Computed values

RbVBr<sub>3</sub> [P6<sub>3</sub>cm]; r²SCAN+U+rVV10; spacing between the uppermost valence band and the next one of like spin: 0.00 eV
RbOsH<sub>2</sub>Cl<sub>8</sub> [P-1]; r²SCAN+rVV10; spacing between the uppermost valence band and the next one of like spin: 0.00 eV